Computed values

Q: What does r2SCAN with HSE06 band edges give for F replacing O in strontium calcium oxide (SrCa₅O₆) (C2/m) (8j site at (0.24, 0.33, 0.75), most favorable growth conditions for the defect)?
A: The formation energy at the VBM for charge state +1 is -3.39 eV and the formation energy at the VBM for charge state 0 is 1.77 eV.

Task: estimate the r2SCAN with HSE06 band edges result for Sb on Ge's site in Ge(SeO3)2 (Pa-3) (in the growth that favours it most) (remark: further charges may be stable).
Answer: formation energy at the VBM for charge state +1 -2.71 eV, formation energy at the VBM for charge state 0 1.44 eV and formation energy at the VBM for charge state -1 5.50 eV

Q: What does r2SCAN+SOC give for C₁₁H₂₃Cl₂NSi₂Ti (P1̄)?
A: The magnitude of the valence-band spin splitting is 0.00 meV, the k-linear spin-splitting coefficient of the valence band is 0.00 eV Å, the conduction-band spin splitting is 0.00 meV and the spin-splitting strength α in the conduction band is 0.00 eV Å.

Q: What does r2SCAN+rVV10 give for melt-quenched amorphous 94HfO₂-6TiO₂ (mol%) (remark: a learned potential made the glass)?
A: The glass-limit thermal conductivity at 300 K from Cahill's formula is 0.89 W m-1 K-1, the high-T Cahill-Watson-Pohl minimum thermal conductivity is 0.99 W m-1 K-1, the longitudinal sound velocity is 4.72 km/s and the shear sound velocity is 2.38 km/s.

Task: estimate the r2SCAN result for CaRh intermetallic (Pm3̄m).
Answer: bulk elastic modulus 77 GPa

Q: What does r2SCAN+rVV10 give for the TiAl (101)–LiYF₄ (112) interface?
A: The interlayer distance at the interface is 1.84 angstrom.

Q: What does r2SCAN give for lutetium scandium germanide (Lu₃ScGe₄) (Cm)?
A: The min. Ge–1NN distance is 2.642 angstrom and the maximum first-shell bond length around germanium is 3.150 angstrom.

Task: estimate the PET-OMat-S (machine-learned potential) result for ordered RbZnAs₀.₅Sb₀.₅ (P6̄m2).
Answer: Hill-averaged shear modulus G_H 18.22 GPa, Hill-averaged Young's modulus 43.98 GPa, elastic stiffness c11 73.77 GPa, elastic stiffness c12 17.91 GPa, elastic stiffness c13 6.98 GPa and elastic stiffness c33 33.81 GPa

Task: estimate the HSE06+SOC result for hole carriers in Sr(PF₆)F (P1̄).
Answer: Seebeck coefficient S at T = 300 K and doping concentration 1e+18 cm⁻³ 707 μV K⁻¹, Seebeck coefficient S at T = 300 K and doping concentration 1e+19 cm⁻³ 508 μV K⁻¹, Seebeck coefficient S at T = 300 K and doping concentration 1e+20 cm⁻³ 308 μV K⁻¹ and Seebeck coefficient S at T = 300 K and doping concentration 1e+21 cm⁻³ 91 μV K⁻¹

Task: estimate the r2SCAN+U shifted to the HSE06 gap result for FePdSbO6 (P-31c).
Answer: direct absorption onset at α = 1 μm⁻¹ 2.91 eV, computed excess of the optical onset over the energy gap 0.15 eV, direct absorption onset at α = 10 μm⁻¹ 3.17 eV, linear absorption coefficient (direct transitions, 589 nm) 0.00 per μm and ideal solar conversion efficiency of a 0.5 micron thick PV cell without phonon-assisted absorption 5.5 %

Q: What does r2SCAN give for the (101̄4) facet of strontium titanate (R3̄c) (outermost layer O, subsurface SrTiO, from the bulk band edges)?
A: The conduction band minimum below the vacuum level is 4.12 eV.
Experimentally, SrTiO3 (Pm-3m) has a surface electron affinity of 3.9 eV.

Task: estimate the MS0 result for TaPtGa intermetallic (P6₃/mmc).
Answer: formation energy from the elements -0.59 eV atom⁻¹

Q: What does r2SCAN+rVV10 give for a LaVO₄ (010)/GaAs (110) junction?
A: The W_sep is 0.841 J/m^2, the minimum distance across the interface d_min is 2.00 angstrom and the interface dipole potential step ΔV is -1.19 eV.

Q: What does r2SCAN+rVV10 give for Ba₂NiIr intermetallic (R3m)?
A: The ε_1 at 633 nm is 1.5 and the absorptive part ε_2 of the complex permittivity for 633 nm light is 14.

Task: estimate the r2SCAN result for lanthanum aluminum germanide (LaAl₂Ge₂) (I4/mmm).
Answer: N_5d(E_F) of La in states/(eV·La atom) 0.78, N_4f(E_F) of La in states/(eV·La atom) 0.14, N_3p(E_F) of Al in states/(eV·Al atom) 0.12, N_4s(E_F) of Ge in states/(eV·Ge atom) 0.043 and N_4p(E_F) of Ge in states/(eV·Ge atom) 0.20

Q: What does PBEsol give for ordered Ti₅Ta₀.₅Nb₀.₅ (C2/m) ((001) biaxial strain, ε = +3.6%)?
A: The volume per atom is 17.0 A^3/atom.

Q: What does LDA give for a neutral Te self-interstitial in copper(I) telluride (C2/m) (24-atom supercell, Cu-rich conditions) (remark: doubtful: it includes the strain energy of another functional's geometry)?
A: The E_f is 1.37 eV.

Q: What does r2SCAN+rVV10 give for rubidium nickel arsenide (Rb₄NiAs₂) (R3̄m)?
A: The conduction-band effective mass is 2.70 mₑ.

Task: estimate the HSE06+SOC result for hole carriers in Hg₂(H₄TeO₆)(H₆TeO₆)·2H₂O (P1̄).
Answer: Seebeck coefficient S at T = 600 K and doping concentration 1e+18 cm⁻³ 728 μV K⁻¹, Seebeck coefficient S at T = 600 K and doping concentration 1e+19 cm⁻³ 530 μV K⁻¹, Seebeck coefficient S at T = 600 K and doping concentration 1e+20 cm⁻³ 332 μV K⁻¹ and Seebeck coefficient S at T = 600 K and doping concentration 1e+21 cm⁻³ 133 μV K⁻¹

Q: What does r2SCAN+rVV10 with HSE06 band edges give for S on Sn's site in SnGeS3 (P21/c) (remark: further charges may be stable)?
A: The transition level ε(2+/+) measured from the VBM is 0.12 eV, the transition level ε(2+/+) measured down from the CBM is 2.05 eV, the transition level ε(+/0) measured from the VBM is 0.15 eV and the transition level ε(+/0) measured down from the CBM is 2.01 eV.

Task: estimate the r2SCAN result for Rh2VAl (P4/mmm).
Answer: plasma frequency 4.23 eV, root mean square (RMS) electron velocity on the Fermi surface 4.54 ×10⁵ m/s, ρλ 13.4 ×10⁻¹⁶ Ω m², lowest free-carrier plasma energy 3.29 eV, max. plasma freq. 5.66 eV and resistivity–mean free path product along the best axis 8.08 ×10⁻¹⁶ Ω m²

Task: estimate the r2SCAN+D3(BJ) result for Zr₂PbGeS₆Se₂ (Cm).
Answer: minimum optical phonon frequency ω_min at the Γ point (imaginary modes negative) 31.00 cm^-1

Q: What does HSE06+SOC give for Sc₂GeS₄ (Pnma)?
A: The intrinsic conductivity normalised by the relaxation time τ at 900 K is 5.2e-05 ×10¹⁸ per Ω m s.

Q: What does HSE06+SOC give for HgGaSbTe (R3m)?
A: The intrinsic σ/τ along the a axis at 300 K is 0.33 ×10¹⁸ per Ω m s, the intrinsic σ/τ along the a axis at 600 K is 1.0 ×10¹⁸ per Ω m s, the intrinsic σ/τ along the a axis at 900 K is 2.0 ×10¹⁸ per Ω m s, the σ_cc/τ at zero doping and T = 300 K is 0.13 ×10¹⁸ per Ω m s, the σ_cc/τ at zero doping and T = 600 K is 0.49 ×10¹⁸ per Ω m s and the σ_cc/τ at zero doping and T = 900 K is 0.98 ×10¹⁸ per Ω m s.